Calculated properties

## rubidium lithium mercury sulfide RbLiHgS₂ (I4̄m2, #119)
r2SCAN+rVV10 results
energy above hull: 0.0 meV/atom
cohesive energy: 2.90 eV/atom
density: 4.99 g/cm³
formation energy with spin-orbit coupling: -1.036 eV/atom

## Ti₈FeAu₃ intermetallic (P4/mmm, #123)
DFT (r2SCAN) results
states at the Fermi level per eV per atom of its element (Ti 3d): 0.49
states at the Fermi level per eV per atom of its element (Fe 3d): 0.33
states at the Fermi level per eV per atom of its element (Au 5d): 0.069

## arsenic(V) oxide (P2₁2₁2₁, #19)
DFT (r2SCAN) results
mean electron mass: 0.42 electron masses

## zinc manganese oxide ZnMnO₂ (I4̄2d, #122)
r2SCAN+U results
highest phonon frequency: 546 cm-1
highest longitudinal phonon frequency at gamma: 541 cm-1
mean phonon frequency: 308 cm-1
Debye temperature of the mean phonon frequency: 590 K
widest phonon gap: 120 cm-1
zero point energy: 57.2 meV/atom